Simulation summary

r2SCAN run on Rb2CrCl4 (I4/mmm) finished: Curie temperature (Tc) = 279 K, mean-field ordering temperature = 619 K, T_CW = 619 K; vs experiment: Curie temperature 52.4 K (K2NiF4 type); Rb2CrCl4 (orthorhombically distorted K2NiF4 type, Cmce): Curie-Weiss temperature 92 K